{"compound": "Hf2CBi", "space_group": "P63/mmc", "method": "r²SCAN", "unit cell volume [Å³]": 145.0, "number of formula units Z": 2}
{"compound": "(SF3)(SOF2)(SO3F)", "space_group": "P1", "method": "r2SCAN+D4", "unit cell volume [Å³]": 189.8, "number of formula units Z": 1}
{"compound": "Sc2RuAl", "space_group": "P4/mmm", "method": "SCAN", "unit cell volume (Z = 1) [Å³]": 71.04}
{"compound": "PtNi2", "space_group": "I4/mmm", "method": "MEAM (force field)", "remark": "doubtful: it relaxed to a cell whose proportions differ from the given one's by over 8%", "unit cell volume (6 atoms) [Å³]": 74.93}
{"compound": "Li3Ba3SbBi2", "space_group": "P-62m", "method": "MACE-MPA-0 (machine-learned potential)", "unit cell volume (Z = 1) [Å³]": 300.7, "volume per atom [Å³]": 33.41}
{"compound": "YScIn2N4", "space_group": "R3m", "method": "GGA-PBEsol", "unit cell volume (hexagonal axes, 24 atoms) [Å³]": 303.5}
{"compound": "PbSe", "space_group": "P63/mmc", "method": "GGA-PBEsol", "unit cell volume [Å³]": 115.0, "number of atoms in the cell": 4}
{"compound": "orthorhombic Cu2MnGeSe4", "method": "r²SCAN", "unit cell volume (Z = 2) [Å³]": 357.3}
{"compound": "Sr2V6O13", "space_group": "Cm", "method": "PBE+U", "unit cell volume [Å³]": 529.6, "number of atoms in the cell": 42, "volume per atom [Å³]": 12.61}
{"compound": "MnFeCo2", "space_group": "P4/mmm", "method": "r²SCAN", "unit cell volume [Å³]": 45.92, "number of formula units Z": 1, "volume per atom [Å³]": 11.48}
{"compound": "CdSnAs2", "space_group": "R-3m", "method": "DFT-LDA", "unit cell volume (hexagonal axes) [Å³]": 261.9, "number of atoms in the cell": 12}
{"compound": "wurtzite MgTe", "space_group": "P63mc", "method": "vdW-DF2", "unit cell volume [Å³]": 143.7, "number of formula units Z": 2, "volume per atom [Å³]": 35.93}
{"compound": "GdSc2ZnN", "space_group": "P4/mmm", "method": "TM", "unit cell volume [Å³]": 92.69, "number of formula units Z": 1, "volume per atom [Å³]": 18.54}
{"compound": "In2GaSb3", "space_group": "Imm2", "method": "MACE-MPA-0 (machine-learned potential)", "unit cell volume [Å³]": 406.4, "number of atoms in the cell": 12, "volume per atom [Å³]": 33.86}
{"compound": "Li4Nb2O5", "space_group": "Cmmm", "method": "r²SCAN", "unit cell volume (22 atoms) [Å³]": 217.8}
{"compound": "Ba5Zr2P3", "space_group": "P21/c", "method": "r²SCAN", "unit cell volume [Å³]": 1637, "number of atoms in the cell": 40, "volume per atom [Å³]": 40.92}